Calculated properties

Hf impurity in Rh at 740 °C
functional: PBEsol
binding energy of the vacancy–solute complex: 0.128 eV
exchange barrier Eex: 1.03 eV
impurity relaxation volume: 5.49 Å³

Sb-doped Ir (dilute limit, +0.5 GPa, 700 °C)
functional: VASP (PBE)
remark: positive pressure is hydrostatic tension
binding energy of the vacancy–solute complex: 0.486 eV
impurity relaxation volume: 5.28 Å³
jump attempt frequency: 2.13 THz
log10 of the impurity diffusion coefficient in cm² s⁻¹: -18.36